First-principles data

crystal; symmetry; case; theory; remark; result
IrNiRhSc; Pmmm; -; r2SCAN; -; "elastic constant (C44) 136 GPa; elastic constant (C55) 129 GPa; elastic constant (C66) 125 GPa"
AgGe4Sr2Zn3; P-4m2; -; r2SCAN; -; "interband ε2 (0.5 eV) 74; interband ε2 (0.75 eV) 39; interband ε2 (1 eV) 23; interband ε2 (1.25 eV) 13; interband ε2 (1.5 eV) 9.1; interband ε2 (2 eV) 14"
Nb2RuTa3; Imma; -; r2SCAN; -; "absorption of a small sphere in water (400 to 700 nm) 12 μm²/μm³; absorption of a small sphere in water (700 to 1350 nm) 4.4 μm²/μm³"
Ga2HfNi4Zr; P-6m2; -; r2SCAN; -; states at the Fermi level 0.60 per eV per atom
GaMnV; I4mm; -; PBEsol+DMFT; -; "largest lasting moment of a d shell in the paramagnet 0.391 μB; largest instantaneous moment of a d shell 1.967 μB; mass enhancement of the quasiparticles 1.425"
CdPb2Se3; C2/m; -; r2SCAN; doubtful; "mean electronic relative permittivity 14.30; long-wavelength refractive index (mean over directions) 3.781"
Bi4GeSTe6; P-3m1; -; r2SCAN with spin–orbit coupling; The undoped crystal's own electrons and holes change the coefficient by 10 μV/K or more up to 10¹⁹ per cm³ at 300 K, up to 10²⁰ at 600 K and up to 10²⁰ at 900 K, and the second set's often at heavier doping and lower temperature too. Those values, of which some even have their sign reversed, hang on the gap, and on giving electrons and holes the same relaxation time. r2SCAN can close a real gap. HSE06 gives these bands a gap of 0.06 eV; "undoped Seebeck coefficient with scattering by density of states (600 K) -55 μV/K; undoped Seebeck coefficient with scattering by density of states (900 K) -61 μV/K"
Ba3Ge4Ir4; I-42m; Ru-on-Ir substitution, 1 out of 12; PBEsol; -; substitution energy 0.50 eV
Hg2I6LiTl; R-3; -; r2SCAN+rVV10; -; volume 39.7 Å³ per atom
α-V2O5; Pmmn; Nb on V's site; r2SCAN+rVV10 with HSE06 band edges; -; "unpaired electrons (charge +3) 1; unpaired electrons (charge +2) 0.00; unpaired electrons (charge 0) 0.00"
Au3YZn3; R-3; -; r2SCAN; -; mean interband ε2 from 800 to 2500 nm 44
AgCu4F7; Imm2; -; r2SCAN; without LO-TO splitting; highest zone-center phonon frequency 550 cm⁻¹
C2InSZr4; P-6m2; -; r2SCAN; -; formation energy -1.24 eV per atom
AgBaSbSr; F-43m; at the lattice parameters of BaSrAgBi; PBEsol; -; median energy of the optical transitions 0.868 eV
AgCrCs2I6; Fm-3m; -; r2SCAN+U+rVV10; -; "mean field temperature 56 K; Curie Weiss temperature -167 K; magnon bandwidth 19 meV"
hexagonal WN (10-12) deposited on cubic SrTiO3 (100); -; -; r2SCAN+rVV10; -; "shortest distance across 1.95 Å; interface dipole 0.35 eV"
Pt8Al2Ge; C2/m; -; r2SCAN; -; "quadrupole coupling size (Ge) 8.87 MHz; highest NQR line (Ge) 1.48 MHz"
Al2LaOs(010) surface; Cmcm; -; RPBE; -; adsorption energy of whole N2 in RPBE -0.66 eV
BaS3Se; P21/m; -; r2SCAN+rVV10 shifted to the HSE06 gap; -; "refractive index at long wavelengths 2.41; electronic permittivity 5.82; refractive index at 589 nm 2.63; birefringence at long wavelengths 0.471; birefringence at 589 nm 0.692; onset of direct absorption at 1 per μm 2.55 eV"
AlLaMgY; P4mm; -; HSE06; -; density of states within about 0.4 eV of the Fermi level 0.522 states/eV per atom
Ta2Se5; C2/c; -; PBEsol; -; volume 23.3 Å³ per atom
TlCu(SO4)2; P-3; -; r2SCAN; -; "effective density of valence states at 300 K 1.1e+20 per cm³; distance to the next valence band of its spin 0.37 eV; distance to the valence top of the other spin 0.11 eV"
Rb4Hf4Ge3O16; P-4; -; r2SCANh; -; net magnetic moment 0.00 μB per atom
AgAlMg2Se4; I-42m; Al vacancy; r2SCAN+rVV10 with HSE06 band edges; further charges may be stable; "unpaired electrons (charge +2) 1; unpaired electrons (charge +1) 0.00; unpaired electrons (charge 0) 1; unpaired electrons (charge -1) 2; unpaired electrons (charge -2) 1; unpaired electrons (charge -3) 0.00"
Ni4P2Zr; P42/mnm; -; r2SCAN; -; "elastic constant (C11) 306 GPa; elastic constant (C12) 150 GPa; elastic constant (C13) 168 GPa; elastic constant (C33) 330 GPa; elastic constant (C44) 105 GPa; elastic constant (C66) 93.7 GPa"
Al2F9In; P321; -; r2SCAN; signs depend on the cell's orientation; "piezoelectric stress coefficient (e11) 0.33 C/m²; piezoelectric stress coefficient (e14) -0.28 C/m²"
CdGe2MgP4; I-4; -; r2SCAN; -; "compliances at 0 K (S11 + S12) 10.8 1/TPa; compliances at 0 K (S13) -6.65 1/TPa; compliances at 0 K (S33) 19.0 1/TPa"
a-La–O (40 at.% La and 60 at.% O); -; N-on-O substitution; HSE06; "this method missed its lab check; a learned potential made the glass"; "standard deviation over sites of the vertical level above valence band (charge 0 to +1) 0.22 eV; standard deviation over sites of the vertical level above valence band (charge 0 to -1) 0.31 eV; standard deviation over sites of the vertical level above valence band (charge -1 to 0) 0.25 eV"
NpBi; Fm-3m; -; HSE06; -; volume 32.2 Å³ per atom
Cu2S4SiSr; I-42m; -; PBEsol; -; "lowest optical phonon at the zone centre (negative if imaginary) 60.72 cm⁻¹; mean electronic relative permittivity 7.426; mean lattice thermal conductivity at 300 K 1.160 W/(m K); lattice thermal conductivity across the c axis at 300 K 1.378 W/(m K); lattice thermal conductivity along the c axis at 300 K 0.723 W/(m K); mean lattice thermal conductivity at 300 K with a single isotope of each element 1.161 W/(m K)"
MnO3W; R-3; -; GW (G0W0@HSE06); -; "distance between the two spins' valence tops 2.09 eV; distance between the two spins' conduction bottoms 0.69 eV; quasiparticle weight at valence top 0.72; quasiparticle weight at conduction bottom 0.74"
Eu2InO7Sb; Imma; -; r2SCAN; -; magnetisation 0.96 T